DFT results

According to PET-OMat-S (machine-learned potential), ordered Sn₀.₅Si₃.₅C (Cm, no. 8) has a cell volume (20 atoms) of 350.1 Å³ and a volume per atom of 17.51 Å³.
At the HSE06 hybrid DFT level, Nb₄Au₃ (P6/mmm, no. 191) shows a unit cell volume (Z = 1) of 124.1 Å³.
At the PBE+U level, Ba4Cr6MoO16 (Fmm2) shows a volume of the conventional unit cell of 2106 Å³, a number of formula units Z of 4 and a volume per atom of 19.50 Å³.
At the SevenNet-0+D3(BJ) (machine-learned potential) level, ordered Zr₀.₇₅Hf₀.₂₅O₂ (P4̄m2, no. 115) shows a cell volume V of 136.2 Å³ and a number of atoms in the cell of 12.